With r²SCAN+U, we obtain for SnInNi2O6 (R3, No. 146) a shortest Ni–O bond length of 1.99 Å, a shortest Sn–O bond length of 2.04 Å and a shortest In–O bond length of 2.11 Å.
With DFT (r2SCAN), we obtain for AlPt2Sr2 (Immm, No. 71) an atomic volume of 23.9 Å³ per atom.
Calculations on CuC2As3 (Cmcm, No. 63) with rVV10 yield an atomic volume of 16.8 Å³ per atom.
With SevenNet-0 (machine-learned potential), we obtain for HgCaBaSb2 (Cmc2_1, No. 36) a lowest Γ-point phonon frequency excluding acoustic modes (imaginary reported as negative) of 25.27 cm⁻¹.
With DFT (r2SCAN), we obtain for Gd(SeO3)Cl (Pnma) a C44 of 16.9 GPa, a C55 of 35.2 GPa and a C66 of 4.7 GPa.
Calculations on SiC (P6_3mc, No. 186) with DFT (r2SCAN) yield a first-order pressure coefficient of the electronic gap of 0.4 meV/GPa, a theoretical V(dE_g/dV) of -0.10 eV, a theoretical a_V (lowest direct gap) of -0.34 eV and a bulk modulus under hydrostatic loading of 228 GPa. When SiC (3C, F-43m) is measured, the pressure slope of the gap is -3.4 meV/GPa (reanalysed experimental data, absorption edge). When SiC (phase not stated) is measured, the bulk modulus is 214 GPa (ceramic, armour-grade tile, density 3.152 g/cm3, ultrasonic).
Calculations on Sr4GeS5 (I4, No. 79) (pressurized to 4 GPa) with PET-OMat-S (machine-learned potential) yield an atomic volume of 25.0 Å³ per atom.
With r²SCAN+rVV10, we obtain for the 121Sb Mössbauer spectrum of CsCuSbSe3 (P21/m) a Sb Mössbauer isomer shift with respect to InSb of -6.08 mm/s, a quadrupole coupling eQV_zz at the Sb site of 0.52 mm/s, a principal component of the electric field gradient at the antimony site of -1.20 ×10²¹ V/m² and a η of the EFG at Sb of 0.70.